Computed values

SrZnB<sub>2</sub>O<sub>5</sub> (C2) / GGA-PBEsol / calculated widest DOS gap near the Fermi level E<sub>F</sub> 3.643 eV / calculated energy gap between occupied and unoccupied states 3.643 eV
Tb<sub>3</sub>AlC (Pm-3m) / r²SCAN / bulk modulus 81 GPa
SrNiGe (Pnma), (001) slab, terminated by Sr over Ge / r²SCAN / change in distance of the outermost Sr atoms from the slab midplane on relaxation -0.08 angstrom
Rb<sub>2</sub>Pt<sub>3</sub>S<sub>4</sub> (Fmmm) / r²SCAN with spin–orbit coupling / intrinsic carrier density at 900 K 2.6e+16 per cm³
Fe<sub>4</sub>O(PO<sub>4</sub>)<sub>2</sub> (P2<sub>1</sub>/c) / r²SCAN+U / effective mass of electrons 0.84 m0
Rb<sub>2</sub>H<sub>2</sub>Te (C2/c) / PET-OMat-S (machine-learned potential) / lowest optical-branch frequency at the BZ center (negative for an imaginary mode) 42.57 cm⁻¹
PdSi(011) with a PtSi(011) overlayer / r²SCAN+rVV10 / work of separation 2.90 J m⁻² / minimum interfacial distance 2.43 angstrom / ΔΦ (PtSi relative to PdSi) 0.167 eV
TiFePt<sub>2</sub> (I4/mmm) / r²SCAN / largest atom-resolved magnetic moment 3.05 μ_B / volume magnetization μ<sub>0M</sub> 0.54 T / Fermi-level spin polarization magnitude 19 % / magnetic energy difference ΔE = E<sub>other</sub> − E<sub>FM</sub> (lowest-energy other order) 104 meV per magnetic atom